At the HSE06 level, MgPtTe (F-43m) shows a calculated bandgap energy of 0.0 eV.

According to DD-r²SCANH with spin-orbit coupling, NbV2O6(PO4) (P4/n) has a calculated bandgap energy of 3.3 eV.

According to EAM (force field), D022 TiAl3 (I4/mmm) (+1.6% uniaxial strain along [001]) (remark: doubtful: it relaxed to a cell whose proportions differ from the given one's by over 8%) has a lowest optical phonon frequency at Γ (imaginary shown as negative) of 217.2 cm⁻¹.

According to r²SCAN, half-Heusler ZrCoSb has a harmonic average of the effective mass of holes over crystal directions of 1.195 m_0.